| compound | symmetry | case | theory | remark | result |
|---|---|---|---|---|---|
| TiZnGa | P63/mmc | - | r2SCAN meta-GGA | - | cell volume per atom 15 A^3/atom |
| rhombohedral CrTiN₂ | R3̄m | - | r2SCAN meta-GGA | - | shear modulus 193 GPa; E 472 GPa |
| orthorhombic BaCu₃InS₄ | Ama2 | S 2p3/2 core level | HSE06 hybrid DFT | - | BE relative to the VBM 160.97 eV |
| rhombohedral B₄C | R3̄m | 300 K | r2SCAN meta-GGA | - | median mean free path of heat carriers 350 nm; median speed of heat-carrying phonons 8.0 km s⁻¹; median lifetime of heat-carrying phonons 41 ps |
| triclinic CeHf₇O₁₆ | P1 | 300 K | r2SCAN meta-GGA | - | a-axis lattice thermal conductivity 6.1 W/(m K); b-direction phonon thermal conductivity kph 6.2 W/(m K); c-axis lattice thermal conductivity 5.9 W/(m K) |
| monoclinic Ba₂DyNpO₆ | C2/m | - | r2SCAN meta-GGA | 4f levels left out | distance to the convex hull 0.0 meV per atom; mass per unit volume 7.82 g/cm3; non-4f contribution to the total magnetic moment 0.00 μB per formula unit |
| orthorhombic Tl₃TiF₆ | Immm | - | r2SCAN+U | - | formation energy per atom -2.6 eV atom⁻¹ |
| orthorhombic NaCrF₆ | Pnma | - | r2SCAN+U | - | total magnetic moment per atom 0.1 μB per atom |
| CaHfO3 | Imma | - | r2SCAN meta-GGA | - | elastic stiffness constant C11 305 GPa; elastic stiffness constant C12 74.9 GPa; elastic stiffness constant C13 126 GPa; elastic stiffness constant C22 319 GPa; elastic stiffness constant C23 104 GPa; elastic stiffness constant C33 347 GPa |
| orthorhombic ZrSnTe₃ | Pnma | - | r2SCAN+rVV10 | - | distance to the convex hull 22 meV per atom; E_coh per atom 4.12 eV atom⁻¹; mass per unit volume 5.96 g/cm3; heat of formation with spin-orbit effects included -0.716 eV atom⁻¹ |
| orthorhombic copper diselenide (010) deposited on orthorhombic RbO (011) | - | - | r2SCAN+rVV10 | this method failed a lab check: work of separation | work of separation per unit area 0.541 J m-2 |
| rutile HfO2 | P42/mnm | - | r2SCAN meta-GGA | - | m* of holes parallel to the (001) plane 2.0 m₀; effective mass of holes in the c direction 2.2 m₀ |
| tetragonal Fr₂PdH₄ | P4₂/mnm | - | r2SCAN+rVV10 shifted to the HSE06 gap | - | refractive index perpendicular to the c axis at 589 nm 1.84; index of refraction along c at a wavelength of 589 nm 1.86 |
| monoclinic Li₂Tl₂Se₃S | C2 | - | r2SCAN+rVV10 | - | principal EFG component Vzz at the S site -12.3 ×10²¹ V/m²; sulfur electric field gradient (EFG) asymmetry parameter 0.72; S NQCC (absolute value) 20.7 MHz; highest S NQR frequency 11.2 MHz |
| tetragonal CrF₄ | I4₁md | - | r2SCAN+U | - | energy offset ΔE to the next same-spin valence band 0.22 eV |
| triclinic Na₄P₄O₁₂·4H₂O | P1̄ | - | r2SCAN meta-GGA | - | elastic stiffness constant C45 -0.2 GPa; elastic stiffness constant C46 -1.6 GPa; elastic stiffness constant C56 -0.3 GPa |
| tetragonal CaNbRh₂ | P4/mmm | (110)-oriented surface, 8.9 Å thin film | rVV10 | - | DOS within ~0.2 eV of EF 0.847 states/eV per atom |
| orthorhombic C₂HCl₅ | Pnma | +2.4% uniaxial deformation along [001] | MACE-MPA-0+D3(BJ) (machine-learned potential) | - | cell volume per atom 22 A^3/atom |
| hexagonal DyMgIn | P6̄2m | (101̄0)-oriented surface, terminated by In over Dy | r2SCAN meta-GGA | - | workfunction 4.0 eV |
| triclinic Ag₃FeF₈ | P1 | (100)-oriented surface, terminated by F over 3 F, from the bulk band edges | r2SCAN meta-GGA | - | surface ionization potential (IP) 8.1 eV |
| monoclinic C₆H₁₆Cl₄N₂Pb | P2₁/c | - | r2SCAN+rVV10 | - | N 2p PDOS per atom integrated over occupied states 4.0; normalized first moment of the occupied N 2p projected density of states about the VBM -8.39 eV; H 1s PDOS per atom integrated over occupied states 0.6; normalized first moment of the occupied H 1s projected density of states about the VBM -6.94 eV; Pb 6s PDOS per atom integrated over occupied states 2.0; normalized first moment of the occupied Pb 6s projected density of states about the VBM -6.20 eV |
| orthorhombic La₂Rh₂Pd | Immm | (100)-oriented surface, 9.1 Å thin film | HSE06 hybrid DFT | - | workfunction 2.9 eV |
| cubic Sc₂O₃ | - | scandium vacancy complexed with substitutional magnesium on the scandium site | HSE06 hybrid DFT | - | metastable transition level ε(−1/−2) measured from the VBM 2.40 eV; metastable transition level ε(−1/−2) measured down from the CBM 3.30 eV; metastable transition level ε(−2/−3) measured from the VBM 1.95 eV; metastable transition level ε(−2/−3) measured down from the CBM 3.74 eV |
| orthorhombic CsCeCuS₃ | Cmcm | holes | r2SCAN with spin–orbit coupling | The undoped crystal's own electrons and holes change the coefficient by 10 μV/K or more up to 10¹⁸ per cm³ at 600 K and up to 10¹⁹ at 900 K, and the second set's often at heavier doping and lower temperature too. Those values hang on the gap, and on giving electrons and holes the same relaxation time. r2SCAN usually makes a gap too narrow | Seebeck coefficient S at T = 300 K and doping concentration 1e+18 cm⁻³ 598 μV K⁻¹; Seebeck coefficient S at T = 300 K and doping concentration 1e+19 cm⁻³ 401 μV K⁻¹; Seebeck coefficient S at T = 300 K and doping concentration 1e+20 cm⁻³ 213 μV K⁻¹; Seebeck coefficient S at T = 300 K and doping concentration 1e+21 cm⁻³ 90 μV K⁻¹ |